Ge, F migration by the interstitial mechanism, diamond-cubic, charge -1 by r2SCAN (remark: not checked against measurements) -> migration energy for three-dimensional diffusion 0.66 eV
HgLiNaGe (P21/m) by r2SCAN+rVV10 -> crystal density 5.70 g/cc, energy relative to competing phases 111 meV/atom, E_coh per atom 2.07 eV/atom, density of states at the Fermi energy 0.16 per eV per atom
a-As47Ge22Se31 by r2SCAN+rVV10 (remark: a learned potential made the glass; this method failed its lab check; its conductivities tend to be low) -> Allen–Feldman thermal conductivity κ_AF at 300 K 0.169 W m⁻¹ K⁻¹, D_th at 300 K 0.116 mm²/s
ordered BeSe0.5S0.5 (I-42d), conduction-band electrons by HSE06 + SOC -> thermopower at 900 K for a doping level of 1e+18 cm⁻³ -608 uV/K, thermopower at 900 K for a doping level of 1e+19 cm⁻³ -411 uV/K, thermopower at 900 K for a doping level of 1e+20 cm⁻³ -220 uV/K, thermopower at 900 K for a doping level of 1e+21 cm⁻³ -71 uV/K
Co15Mn2Th2 (R-3m) by r2SCAN -> mean atomic volume 13.2 Å^3/atom
VS2 (P-6m2) by r2SCAN+rVV10 shifted to the HSE06 gap -> calculated excess of the optical onset over the energy gap 0.02 eV, direct absorption onset at α = 10 μm⁻¹ 1.46 eV, direct contribution to the absorption coefficient at 589 nm 22 per μm, theoretical maximum power conversion efficiency of a 0.5 μm thick solar cell from direct absorption 30.2 %
ScHfCu2 (Fm-3m) by r2SCAN -> CIE L* 71, a* -2, b* 9, chroma in the CIE L*a*b* colour space 9
HgAg2GeO4 (Fmm2), conduction-band electrons by HSE06 + SOC -> thermopower at 600 K for a doping level of 1e+18 cm⁻³ -414 uV/K, thermopower at 600 K for a doping level of 1e+19 cm⁻³ -224 uV/K, thermopower at 600 K for a doping level of 1e+20 cm⁻³ -79 uV/K
BaGd2O4 (Fd-3m) by r2SCAN -> B/G ratio 3.33, longitudinal wave speed c_L 4.74 km s⁻¹, shear sound velocity 2.20 km s⁻¹, Debye velocity 2.47 km s⁻¹, Θ_D 279 K, glass limit of κ_lat 0.73 W m⁻¹ K⁻¹
monoclinic MgGeO3(110)/orthorhombic Bi2TeO6(111) junction by r2SCAN+rVV10 -> interface separation energy 1.14 J m⁻², minimum distance across the interface d_min 2.03 Å, dipole potential step across the interface 0.567 eV
Pt4Cu5Al (P-1) by HSE06 (remark: doubtful: it includes the strain energy of another functional's geometry) -> heat of formation -0.43 eV/atom
GaTeCl (Pnnm), interstitial H atom (H_i) by r2SCAN+rVV10 with HSE06 band edges -> transition level (+/-) above E_v 1.71 eV, transition level (+/-) below E_c 1.31 eV
ilmenite-type CaSnO3(01-12) on rhombohedral Ba2BiSbO6(0001) by r2SCAN+rVV10 with HSE06 band edges -> hole barrier from CaSnO3 into Ba2BiSbO6 -1.85 eV
antifluorite Ir2P(111)/hexagonal InN(10-10) Schottky contact by r2SCAN+rVV10 with HSE06 band edges (remark: this method failed a lab check: a barrier's change between two metals on one substrate) -> Schottky barrier Φ_n -0.51 eV, Schottky barrier Φ_p 1.20 eV
C8H2Cl2O4Zn (P21/c) by r2SCAN+rVV10 shifted to the HSE06 gap -> n (λ = 589 nm, E at 8° to c) 1.61, real part of the refractive index for E ∥ b at 589 nm 1.93, n(589 nm) nearly ⊥ bc 2.05
As2Te2S (R-3m) by GW (G0W0 from r2SCAN) -> calculated direct band gap 1.00 eV, quasiparticle weight at the valence band maximum 0.76, quasi-particle pole strength at the conduction band bottom 0.77, calculated energy gap including spin-orbit interaction 0.74 eV, calculated SOC-corrected minimum direct gap 0.78 eV
CoV (Pm-3m) by r2SCAN+SOC -> net magnetization 0.98 μ_B/atom
Ta2Sr3O8 (C2/c), 600 K by r2SCAN -> 3rd-order/2nd-order force ratio in percent for thermal displacements with classical statistics 21, percentage contribution of four-phonon processes to the scattering of heat-carrying phonons 8, coherence contribution to lattice thermal conductivity in percent 25
2D heterostructure ZrSe3/MoS2 by r2SCAN+rVV10 with HSE06 band edges (remark: this method failed a lab check: barrier for holes) -> hole barrier from MoS2 into ZrSe3 -0.391 eV
Ti4GeSe8 (R-3m) by r2SCAN + SOC -> MCA constant -0.079 MJ/m³, magnetic anisotropy energy (MAE) -0.037 meV per magnetic atom, spin magnetization μ₀M 0.07 T
BiK3O3 (I-43m) by r2SCAN -> mean Bader basin volume V_Bader of K 20.4 Å³, mean Bader basin volume V_Bader of Bi 32.6 Å³, mean Bader basin volume V_Bader of O 18.9 Å³
4H-ZnSe (P63mc) by r2SCAN -> average on-site IFC (Zn) 100 N/m, average on-site IFC (Se) 138 N/m
Mo4VNb5 (P4/mmm) by r2SCAN -> net magnetization 0.00 μ_B/atom
In2Ru2Mg3 (R-3m) by r2SCAN+rVV10 -> density of states within about 0.2 eV of the Fermi energy 0.348 states/eV per atom
GaInSc2N4 (C2/m) by GW (G0W0 from r2SCAN) -> calculated E_gap 2.92 eV
Pt5FeV4 (P4/mmm) by r2SCAN (remark: metallic, and in good metals electrons carry most of the heat) -> B/G ratio 1.82, longitudinal wave speed c_L 5.46 km s⁻¹, shear sound velocity 3.07 km s⁻¹, Debye velocity 3.42 km s⁻¹, Θ_D 423 K, glass limit of κ_lat 1.1 W m⁻¹ K⁻¹
Li6MgSiAs4 (I-42m), As vacancy by the study of a defect in DD-RSH-CAM (with r2SCAN's lattice and size correction) -> donor ionisation energy E_C − E_D calculated with DD-RSH-CAM 0.55 eV, defect acceptor level above the VBM (DD-RSH-CAM) 1.67 eV, deepest defect level from the nearest band edge (DD-RSH-CAM) 0.55 eV
beta-Ga2O3, Sn-C pair (Sn_Ga–C_O) by HSE06 -> association energy (positive means attraction) for Fermi level in the middle of the gap -0.57 eV, association energy (positive means attraction) for Fermi level at the conduction band minimum 1.56 eV, association energy (positive means attraction) for neutral defects 1.20 eV
Ga2CoI8 (C2/m) by r2SCAN+U+rVV10 -> energy above the hull (EAH) 9 meV/atom, crystal density 4.82 g/cc, E_form (SOC) -0.449 eV/atom
W0.75Mo0.25 (Im-3m), statistically disordered mixed crystal by r2SCAN -> heat of formation 0.00 eV/atom
Ta4SiSb2 (I4/mcm) by r2SCAN -> Fermi-level DOS including spin-orbit effects 0.51 per eV per atom
Fe2LaSiC (Cmcm) by r2SCAN + SOC -> MCA constant 2.12 MJ/m³, magnetic anisotropy energy (MAE) 0.50 meV per magnetic atom